Simulation summary

β-LiAl by GGA-PBE → unit cell volume (Z = 8) 258.0 Å³
Ta2ReS6 in Cm by vdW-DF3-opt2 → unit cell volume 330.4 Å³, number of atoms in the cell 18, volume per atom 18.36 Å³
C6H3F5O3Se in P-1, No. 2 by r2SCAN+rVV10 → unit cell volume 394.6 Å³, number of atoms in the cell 36, volume per atom 10.96 Å³
L12 TiAl3 in Pm-3m, No. 221 by LAK → unit cell volume 62.48 Å³, number of formula units Z 1, volume per atom 15.62 Å³